Simulation summary

| Compound | Symmetry | Case | Theory | Result |
|---|---|---|---|---|
| GeSb4S7 | P21/m | electrons | HSE06 + spin-orbit coupling | Seebeck coefficient at 600 K (doping 1e+18 per cm³) -534 μV/K; Seebeck coefficient at 600 K (doping 1e+19 per cm³) -337 μV/K; Seebeck coefficient at 600 K (doping 1e+20 per cm³) -150 μV/K; Seebeck coefficient at 600 K (doping 1e+21 per cm³) -47 μV/K |
| cubic BN | - | C_N–O_N complex | r2SCAN meta-GGA | transition level above valence band (+1/0) -0.07 eV |